DFT results

mixed-valence perovskite AuCsCl3, 300 K / r2SCAN+rVV10 / cubic anharmonicity of the forces at classical thermal amplitudes as a percentage of the harmonic term: 23 / percentage contribution of four-phonon processes to the scattering of heat-carrying phonons: 23 / percentage of κ_lat carried by phonon coherences: 22
NiSiF6 in R-3, 300 K / r2SCAN+U / cubic anharmonicity of the forces at classical thermal amplitudes as a percentage of the harmonic term: 14 / percentage contribution of four-phonon processes to the scattering of heat-carrying phonons: 11 / percentage of κ_lat carried by phonon coherences: 2
Fe3Ti2Sb2 in R3m, 600 K / DFT-r2SCAN / cubic anharmonicity of the forces at classical thermal amplitudes as a percentage of the harmonic term: 21 / percentage contribution of four-phonon processes to the scattering of heat-carrying phonons: 5 / percentage of κ_lat carried by phonon coherences: 4
Heusler SnZrRu2, 600 K / DFT-r2SCAN / cubic anharmonicity of the forces at classical thermal amplitudes as a percentage of the harmonic term: 15 / percentage contribution of four-phonon processes to the scattering of heat-carrying phonons: 19 / percentage of κ_lat carried by phonon coherences: 2
PtS in P42/mmc, at 300 K / DFT-r2SCAN / cubic anharmonicity of the forces at classical thermal amplitudes as a percentage of the harmonic term: 13 / percentage contribution of four-phonon processes to the scattering of heat-carrying phonons: 9 / percentage of κ_lat carried by phonon coherences: 0.00
cubic Yb2Ge2O7, 300 K / DFT-r2SCAN / cubic anharmonicity of the forces at classical thermal amplitudes as a percentage of the harmonic term: 12 / percentage contribution of four-phonon processes to the scattering of heat-carrying phonons: 6 / percentage of κ_lat carried by phonon coherences: 8
NiP2O7 in P2_1, 300 K / r2SCAN+U / cubic anharmonicity of the forces at classical thermal amplitudes as a percentage of the harmonic term: 13 / percentage contribution of four-phonon processes to the scattering of heat-carrying phonons: 24 / percentage of κ_lat carried by phonon coherences: 8
α-FeSO4 in Cmcm, 600 K / r2SCAN+U / cubic anharmonicity of the forces at classical thermal amplitudes as a percentage of the harmonic term: 18 / percentage contribution of four-phonon processes to the scattering of heat-carrying phonons: 19 / percentage of κ_lat carried by phonon coherences: 16